First-principles data

Within PBEsol, Sr$_{2}$TlGa$_{3}$P$_{4}$ (Cm, monoclinic) (remark: doubtful: it relaxed to a cell whose proportions differ from the given one's by over 8%) is found to have a unit cell volume (20 atoms) of 462.2 Å³.
BaGd$_{2}$MnO$_{5}$ (P4/mbm, tetragonal) was studied in PBE+U, where its conventional cell volume (Z = 2) equals 267.7 Å³ and its volume per atom equals 14.87 Å³.
PbCd$_{3}$Se$_{2}$Te$_{2}$ (Amm2, orthorhombic) was studied in PBEsol, where its conventional cell volume equals 505.2 Å³, its number of atoms in the cell equals 16 and its volume per atom equals 31.57 Å³.
Within r2SCAN, AlNb(P2O7)2 (P21) is found to have a conventional cell volume (40 atoms) of 532.4 Å³ and a volume per atom of 13.31 Å³.
Ti$_{7}$Al (P4/mmm, tetragonal) was studied in HSE06, where its cell volume (Z = 1) equals 135.7 Å³ and its volume per atom equals 16.96 Å³.
Within PET-OMat-S (machine-learned potential), PrAgGa2Al (I-4m2) is found to have a unit-cell volume (Z = 2) of 203.4 Å³.
Within PBE, EuPtIn (Pnma) is found to have a volume of the unit cell (12 atoms) of 285.1 Å³ and a volume per atom of 23.76 Å³.
Within MS-PBEl, Cs$_{2}$NaInH$_{6}$ (Fm-3m, cubic) is found to have a conventional cell volume of 732.5 Å³ and a number of atoms in the cell of 40.
BaCu$_{7}$HgIn$_{7}$O$_{16}$ (C2/m, monoclinic) was studied in HSE06, where its unit-cell volume equals 931.8 Å³ and its number of formula units Z equals 2.
BaHg$_{2}$F$_{6}$ (I4/mmm, tetragonal) was studied in r2SCAN, where its conventional cell volume equals 286.4 Å³ and its number of formula units Z equals 2.
CsFeRuAs$_{2}$ (P4/nmm, tetragonal) was studied in PBE, where its cell volume V equals 242.9 Å³, its number of atoms in the cell equals 10 and its volume per atom equals 24.29 Å³.
zinc-blende GaN was studied in PBE+D3(BJ), where its conventional cell volume (Z = 4) equals 95.58 Å³ and its volume per atom equals 11.95 Å³.
SnSi$_{3}$Ge$_{4}$C$_{8}$ (Fmm2, orthorhombic) was studied in PET-OMat-S (machine-learned potential), where its unit cell volume equals 766.5 Å³ and its number of formula units Z equals 4.
Na$_{2}$PtO$_{3}$ (C2/m, monoclinic) was studied in r2SCAN, where its volume of the conventional unit cell equals 268.3 Å³ and its number of formula units Z equals 4.
EuCu2Al2 (I4/mmm) was studied in r2SCAN, where its unit cell volume equals 181.5 Å³, its number of atoms in the cell equals 10 and its volume per atom equals 18.15 Å³.
Within r2SCAN+rVV10, SrScIr2Ga2 (P-3m1) is found to have a unit-cell volume of 120.3 Å³ and a number of formula units Z of 1.
Within PBEsol, Nb$_{2}$Mo$_{2}$CN$_{3}$ (P2/m, monoclinic) is found to have a unit cell volume of 81.32 Å³ and a number of atoms in the cell of 8.
ZnBiTe (Pmn2$_{1}$, orthorhombic) was studied in PBEsol, where its unit cell volume equals 161.2 Å³, its number of atoms in the cell equals 6 and its volume per atom equals 26.87 Å³.
Sr2Cu2TeSF2 (P4mm) was studied in r2SCAN, where its cell volume V (Z = 1) equals 150.0 Å³.
ZrSiCSn (P3m1) was studied in PET-MAD-S 1.6 (machine-learned potential), where its conventional cell volume equals 77.00 Å³ and its number of atoms in the cell equals 4.
Hg$_{2}$Zn$_{3}$Se$_{3}$Te$_{2}$ (R3m, rhombohedral) was studied in r2SCAN, where its unit cell volume (hexagonal axes) equals 829.9 Å³, its number of atoms in the cell equals 30 and its volume per atom equals 27.66 Å³.
Ag$_{8}$CuNi (Cmmm, orthorhombic) was studied in r2SCAN, where its cell volume (20 atoms) equals 319.4 Å³.
L12-ordered Pt$_{3}$Cu was studied in r2SCAN, where its volume of the unit cell (4 atoms) equals 57.68 Å³.
Within PBE+D3(BJ), MoSeTe (R3m) is found to have a unit cell volume (hexagonal axes, Z = 3) of 196.0 Å³ and a volume per atom of 21.77 Å³.